First-principles data

| Compound | Symmetry | Method | Result |
|---|---|---|---|
| RaPtCm2O5 | P4/mbm | DFT (r2SCAN) | maximum local spin magnetic moment μ$_{spin}$ within a sphere 6.34 μ_B; E(best non-AM order) − E(best AM order) -0.4 meV per magnetic atom |
| FeSbF$_{4}$ | C2/m | r²SCAN+U | maximum local spin magnetic moment μ$_{spin}$ within a sphere 3.34 μ_B |